Simulation summary

At the MACE-MPA-0 (machine-learned potential) level, Ta2Pd3 (Fmmm) shows a cell volume per atom of 16.3 Å³/atom.

According to r²SCAN+rVV10, NiSi2(111) (fluorite type) covered by In(101) has a work of interfacial separation per unit area of 1.38 J m⁻², a W_ad (capped at 2γ_metal) of 1.03 J m⁻², a contact angle of 0 degrees and an interfacial distance of 2.29 Å.

According to r2SCAN meta-GGA, cobalt substitution for platinum at the PtSi(001)/Si(001) interface (0.84×10¹⁴ cm⁻²) (remark: the Fermi level reaches a band edge; an idealized interface; this method failed its lab check) has a ΔSBH for electrons (doped − undoped) of -0.01 eV.

At the r2SCAN meta-GGA level, Y2NiZnSi2 (Pmm2) shows a line resistivity at 8 nm linewidth and 300 K (square cross-section, r2SCAN with any spin-orbit coupling correction) of 35.9 micro-ohm cm, an electron Drude lifetime τ_D at T = 300 K from r2SCAN, with spin–orbit correction if any of 10.9 fs, a ρ_ph(77 K) from Ziman's formula (r2SCAN, with any SOC correction) of 4.43 micro-ohm cm, a r2SCAN plasma energy including any spin-orbit correction of 3.85 eV, a (1/ρ)(dρ/dT) of the phonon-limited resistivity at 300 K in r2SCAN with any SOC correction of 0.371 % per K and a maximum-to-minimum directional resistivity ratio from r2SCAN with any spin-orbit coupling correction of 1.72.

According to r²SCAN with HSE06 band edges, a Co substitutional on W in La6WO12 (R-3) (remark: further charges may be stable) has a ZPL energy for electron capture by the -1 charge state of 2.81 eV, a relaxation energy for electron capture in charge state -1 of 0.62 eV, an average phonon energy for electron capture in charge state -1 of 59 meV, a lower-bound estimate of the Huang–Rhys parameter S for electron trapping in charge state -1 of 10.5, a classical barrier for nonradiative electron capture in the -1 charge state of 1.92 eV and a PL peak position for radiative electron capture by the -1 charge state of 2.18 eV.

According to r2SCAN meta-GGA, Y2Mg2Cu15 (R-3m) has a number of electrons in occupied 4d states per Y atom of 2.3, a DOS-weighted average of E − E_F over occupied Y 4d states of -2.61 eV, a number of electrons in occupied 3d states per Cu atom of 9.8 and a DOS-weighted average of E − E_F over occupied Cu 3d states of -3.18 eV.

At the r²SCAN+rVV10 level, SrAuBi (P63/mmc) shows an Au–Bi nearest-neighbor distance of 2.79 Å and a Sr–Au nearest-neighbor distance of 3.54 Å.

At the MS-PBEl level, LaCo (R-3m) shows an E_f of -0.05 eV/atom.

At the WC level, the (001) Zr2PdSe6 surface (C2/m) (10.1 Å thick) shows a D(E) averaged from about 0.2 eV below to about 0.2 eV above E_F of 0.657 states/eV per atom.

At the r²SCAN+rVV10 level, Ba2PdAgSb2 (P-6m2) shows a R(450 nm) of 34 %, a R(550 nm) of 37 %, a R(633 nm) of 37 % and a R(650 nm) of 37 %.

According to r2SCAN meta-GGA, 121Sb Mössbauer spectroscopy of CrPd15Sb4 (P4/mmm) has an average isomer shift relative to InSb of 0.58 mm/s.

At the r2SCAN meta-GGA level, CoPt5 (C2/m) shows a Co–Pt nearest-neighbor distance of 2.69 Å and a closest Pt–Pt contact distance of 2.71 Å.